{"compound": "triclinic ordered Si₀.₇₅Ge₀.₂₅O₂", "space_group": "#1", "method": "r2SCAN", "volume of the unit cell (12 atoms) [Å³]": 210.1, "volume per atom [Å³]": 17.51}
{"compound": "monoclinic AuAsO₄", "space_group": "#15", "method": "r2SCAN", "volume of the unit cell [Å³]": 369.4, "number of formula units Z": 4}
{"compound": "monoclinic Ti₄CO", "space_group": "#10", "method": "HSE06", "volume of the unit cell [Å³]": 74.23, "number of formula units Z": 1}
{"compound": "cubic NiSi₂", "space_group": "#225", "method": "PET-OMat-S (machine-learned potential)", "volume of the unit cell [Å³]": 160.1, "number of atoms in the cell": 12}
{"compound": "Heusler LiRhGa₂", "method": "CHGNet 0.3.0 (machine-learned potential)", "volume of the unit cell [Å³]": 227.6, "number of atoms in the cell": 16}
{"compound": "AgHg2InSeS3", "space_group": "Cm", "method": "PBEsol", "volume of the unit cell [Å³]": 406.3, "number of atoms in the cell": 16, "volume per atom [Å³]": 25.40}
{"compound": "trigonal Mn₂IrB₅", "space_group": "#164", "method": "r2SCAN", "volume of the unit cell (16 atoms) [Å³]": 134.2}
{"compound": "tetragonal Zr₁₀ReSb₅", "space_group": "#97", "method": "r2SCAN", "volume of the unit cell (32 atoms) [Å³]": 701.8, "volume per atom [Å³]": 21.93}
{"compound": "monoclinic Al₄GeO₈", "space_group": "#12", "method": "SevenNet-l3i5 (machine-learned potential)", "volume of the unit cell [Å³]": 265.4, "number of atoms in the cell": 26}
{"compound": "orthorhombic ZrNbW₂N₄", "space_group": "#25", "method": "r2SCAN", "volume of the unit cell [Å³]": 85.12, "number of formula units Z": 1, "volume per atom [Å³]": 10.64}
{"compound": "tetragonal YCd₄SbO₄", "space_group": "#123", "method": "PBE", "volume of the unit cell [Å³]": 184.7, "number of formula units Z": 1}
{"compound": "tetragonal Al₅P₂AsBi₂", "space_group": "#119", "method": "revTPSS", "volume of the unit cell (Z = 2) [Å³]": 502.8}